intermetallic Cu2Rh3Al5 (P4/mmm) by rSCAN → mean density of states in a window of roughly ±0.2 eV centred on EF 0.262 states/eV per atom
La3MoO7 (P212121), (010) surface, ending in O over O (out of 3 O), half a plane of La2Mo2, 2 O (out of 3 O), La4O6, O, 3 O and La2Mo2 by r2SCAN+U → surface energy σ 1.05 J/m²